DFT results

CaTi2O4-type magnesium aluminum oxide, Mg self-interstitial
functional: r2SCAN with HSE06 band edges
remark: further charges may be stable
number of unpaired spins in charge state +2: 0.00
number of unpaired spins in charge state +1: 1